First-principles data

formula; space group; theory; remark; result
Ta3W3C4; P3m1; PBE; -; "volume of the unit cell (20 atoms) 247.7 Å³; volume per atom 12.38 Å³"
Ba6 S5 Te1; C2/m; PET-OMAD-S (machine-learned potential); -; "cell volume 804.2 Å³; number of atoms in the cell 24"
Fe1 H1 O2; P2_13; r2SCAN+U; -; "unit cell volume 126.7 Å³; number of atoms in the cell 16; volume per atom 7.920 Å³"
K3 S6 Tb1 Y2; C2/m; r2SCAN+rVV10; -; "cell volume V (Z = 2) 613.2 Å³; volume per atom 25.55 Å³"
Ba3 Hf1 Mn2 O9; P3m1; SevenNet-l3i5 (machine-learned potential); -; unit cell volume (Z = 1) 201.2 Å³
K2MoF5; P4/mmm; r2SCAN+U; -; "unit cell volume (Z = 1) 151.5 Å³; volume per atom 18.94 Å³"
epsilon-Mn4N; -; r2SCAN; -; unit-cell volume (Z = 1) 62.70 Å³
C2 Ga1 Sn1 V4; P-6m2; MACE-MPA-0 (machine-learned potential); -; "volume of the conventional unit cell (Z = 1) 102.3 Å³; volume per atom 12.79 Å³"
C17H13FO4S; P-1; r2SCAN+rVV10; -; "unit cell volume 665.3 Å³; number of atoms in the cell 72"
Cs2NaSb; Cmcm; PBE; -; "unit cell volume 792.0 Å³; number of atoms in the cell 16"
Bi1 Pb3 Te4; Pm-3m; r2SCAN+rVV10; -; "unit cell volume 273.7 Å³; number of atoms in the cell 8"
Ba1 Cd2 La1 Zn2; P-3m1; r2SCAN; -; unit-cell volume (Z = 1) 168.5 Å³
Ir3 Pb1; Pm-3m; MACE-MPA-0 (machine-learned potential); -; "unit cell volume 66.28 Å³; number of formula units Z 1"
Ag2 As1 Cu1 O4; P1; HSE06; -; volume of the unit cell (8 atoms) 113.5 Å³
Ag1 Cl1 F2; P-1; r2SCAN+rVV10; -; "unit cell volume (Z = 2) 159.6 Å³; volume per atom 19.95 Å³"
Fe1 Na1 S3; R-3; PET-MAD-S 1.6 (machine-learned potential); doubtful: it relaxed to a cell whose proportions differ from the given one's by over 8%; unit cell volume (hexagonal axes, 30 atoms) 561.5 Å³
Cu2 P2 Sn1; P-3m1; PET-MAD-S 1.6 (machine-learned potential); -; "unit cell volume 83.20 Å³; number of formula units Z 1; volume per atom 16.64 Å³"
BZrN2Cl; I-4m2; PET-MAD-S 1.6 (machine-learned potential); -; "unit cell volume (10 atoms) 138.4 Å³; volume per atom 13.84 Å³"
Al1 Si3 Ti4; Pm; MACE-MPA-0 (machine-learned potential); -; "volume of the unit cell (8 atoms) 121.1 Å³; volume per atom 15.14 Å³"
As4 Ba1 Ca1 Mg4; P2/m; PET-OMat-S (machine-learned potential); -; "volume of the unit cell 258.3 Å³; number of atoms in the cell 10"
Al1 Ga1 S3; C2/m; PET-MAD-S 1.6 (machine-learned potential); -; "unit cell volume 379.5 Å³; number of atoms in the cell 20; volume per atom 18.98 Å³"
SrCaAu2; P4/mmm; r2SCAN; -; "unit cell volume 101.9 Å³; number of formula units Z 1"
Be1 S2 Zn1; Pmn2_1; PET-OMAD-S (machine-learned potential); -; unit cell volume (Z = 2) 132.2 Å³
Fe5 Ni4; I4/mmm; r2SCAN; -; cell volume V (Z = 2) 203.8 Å³